With TM, we obtain for InPS₄ in I4̄, No. 82 a volume of the conventional unit cell of 283.6 Å³, a number of formula units Z of 2 and a volume per atom of 23.63 Å³.
Calculations on Na3FeO3 in Cc with r²SCAN+U yield a unit cell volume (56 atoms) of 765.5 Å³.